Computed values

When Pb3Ti2SnO9 in Cm is calculated with MACE-MPA-0 (machine-learned potential), the unit-cell volume (Z = 2) is 408.1 Å³.

When Al1 C1 Hf2 In1 in P4/mmm, no. 123 is calculated with LDA, the unit-cell volume is 80.68 Å³, the number of atoms in the cell is 5 and the volume per atom is 16.14 Å³.

We ran r2SCAN+rVV10 on In1 N3 Si1 Sn1 in Cc, no. 9 and found that its unit-cell volume is 323.3 Å³ and its number of formula units Z is 4.

We ran HSE on Sn2 Ta1 in P6$_{4}$22, no. 181 and found that its unit-cell volume is 183.4 Å³ and its number of atoms in the cell is 9.

We ran r²SCAN on LaTaO4 in I-4m2 and found that its unit-cell volume (Z = 2) is 194.4 Å³.

We ran GGA-PBEsol on Cd5 S4 Se2 Zn1 in Cm, no. 8 and found that its unit-cell volume (Z = 2) is 594.4 Å³.

We ran r2SCANh on LiLaW2O8 in P-1 and found that its unit-cell volume (24 atoms) is 319.2 Å³.

We ran PBE0 on anatase HfO$_{2}$ in I4$_{1}$/amd, no. 141 and found that its unit-cell volume (Z = 4) is 168.6 Å³ and its volume per atom is 14.05 Å³.

We ran r²SCAN on C49 TiSi$_{2}$ in Cmcm, no. 63 and found that its unit-cell volume (Z = 4) is 170.0 Å³.

We ran GGA-PBE on Bi2 F7 Rb1 in Cmm2, no. 35 and found that its unit-cell volume (20 atoms) is 389.6 Å³.

When C1 Ge1 in R$\bar{3}$m, no. 166 is calculated with WC, the unit-cell volume (hexagonal axes, Z = 6) is 148.2 Å³ and the volume per atom is 12.35 Å³.

We ran r2SCAN+rVV10 on Ca3PbSnAs2Se2 in P-3m1 and found that its unit-cell volume (18 atoms) is 479.3 Å³ and its volume per atom is 26.63 Å³.